Computed values

Crystal, Space group, Functional, Remark, Bulk-to-shear modulus ratio, Speed of longitudinal sound waves [km/s], Transverse elastic wave velocity v_t [km/s], v_m [km/s], Debye temperature [K], Amorphous limit of the lattice thermal conductivity [W/m·K]
Sc2OSe2, C2/m, r2SCAN, -, 1.80, 5.21, 2.94, 3.27, 357, 0.83
EuRu2P2, I4/mmm, r2SCAN, "metallic, and in good metals electrons carry most of the heat", 1.50, 4.65, 2.76, 3.06, 351, 0.84
Ca2Ni2Ge2N, C2/m, r2SCAN, "metallic, and in good metals electrons carry most of the heat", 2.02, 5.14, 2.81, 3.13, 367, 0.93
La5CrPb3, P-62m, r2SCAN, "metallic, and in good metals electrons carry most of the heat", 3.21, 2.95, 1.38, 1.56, 145, 0.31
Y3Rh8Pt, R-3m, r2SCAN, "metallic, and in good metals electrons carry most of the heat", 2.77, 5.11, 2.52, 2.83, 326, 0.85
BiCuP2Se6, R-3, r2SCAN+rVV10, -, 1.90, 2.97, 1.65, 1.84, 187, 0.41
Ba5CrN5, C2/m, r2SCAN+rVV10, -, 2.09, 3.51, 1.90, 2.12, 217, 0.48
Sc8Ni2Ag, C2/m, r2SCAN, "metallic, and in good metals electrons carry most of the heat", 2.84, 4.89, 2.39, 2.69, 290, 0.71
Rb2YBiS4, P2/m, r2SCAN+rVV10, -, 1.69, 4.32, 2.48, 2.76, 271, 0.56
VRhPd, Cmcm, r2SCAN, "metallic, and in good metals electrons carry most of the heat", 2.82, 5.57, 2.73, 3.07, 380, 1.1
AlGeO3, P-31m, r2SCAN, -, 1.89, 7.69, 4.28, 4.77, 626, 1.8
Co3(BO3)2, Pnnm, r2SCAN+U, -, 2.42, 7.16, 3.70, 4.14, 581, 1.8
MgAg4Zn5, P4/mmm, r2SCAN, "metallic, and in good metals electrons carry most of the heat", 3.48, 3.93, 1.79, 2.02, 239, 0.66
CaSiN2, P21/c, r2SCAN, -, 3.08, 7.39, 3.52, 3.95, 506, 1.5
Ti5RhIr4, P4/mmm, r2SCAN, "metallic, and in good metals electrons carry most of the heat", 2.86, 5.28, 2.58, 2.90, 351, 0.96
Cs2PdF6, Fm-3m, r2SCAN, -, 2.41, 2.48, 1.28, 1.44, 157, 0.38
Y4IrGa12, Im-3m, r2SCAN, "metallic, and in good metals electrons carry most of the heat", 1.51, 4.83, 2.87, 3.17, 358, 0.84
LiAgGa2Se4, I-4, r2SCAN, -, 2.48, 3.85, 1.97, 2.21, 227, 0.52
La6GeSe5, C2/m, r2SCAN+rVV10, "metallic, and in good metals electrons carry most of the heat", 1.86, 4.43, 2.48, 2.76, 269, 0.56
NbWFe4, P-3m1, r2SCAN, "metallic, and in good metals electrons carry most of the heat", 1.94, 5.73, 3.17, 3.53, 444, 1.2
MgZn4Al2, I4/mmm, r2SCAN, "metallic, and in good metals electrons carry most of the heat", 2.83, 4.77, 2.34, 2.62, 310, 0.83
ordered Sr0.5Ca0.5Ni2Ge, P-6m2, r2SCAN, "metallic, and in good metals electrons carry most of the heat", 2.15, 4.78, 2.57, 2.86, 324, 0.80
Rh4Ir4Pt, I4/mmm, r2SCAN, "metallic, and in good metals electrons carry most of the heat", 1.75, 5.63, 3.21, 3.57, 439, 1.1
Ca3W2N6, I4/mmm, r2SCAN, "metallic, and in good metals electrons carry most of the heat", 2.37, 6.10, 3.17, 3.55, 444, 1.2
Cu3CdFe4O12, Im-3, r2SCAN+U, "metallic, and in good metals electrons carry most of the heat", 2.35, 7.28, 3.79, 4.24, 588, 1.8
Y6SnP2Se3, C2/m, r2SCAN, "metallic, and in good metals electrons carry most of the heat", 1.57, 5.15, 3.02, 3.35, 342, 0.73
MgPd4Ga3, R-3m, r2SCAN, "metallic, and in good metals electrons carry most of the heat", 3.46, 4.58, 2.09, 2.36, 286, 0.81
La3Ga4Ge4, P2/m, r2SCAN, "metallic, and in good metals electrons carry most of the heat", 1.34, 4.64, 2.83, 3.13, 325, 0.70
La3Au4Zn2, Amm2, r2SCAN, "metallic, and in good metals electrons carry most of the heat", 3.41, 3.23, 1.48, 1.67, 174, 0.42
TmCrB4, Pbam, r2SCAN, "metallic, and in good metals electrons carry most of the heat", 0.97, 8.12, 5.35, 5.86, 822, 2.3
Ti6Sn5, P63/mmc, r2SCAN, "metallic, and in good metals electrons carry most of the heat", 1.78, 5.31, 3.01, 3.34, 371, 0.88
BaGd2PdO5, P4/mbm, r2SCAN, -, 2.16, 5.26, 2.81, 3.14, 385, 1.0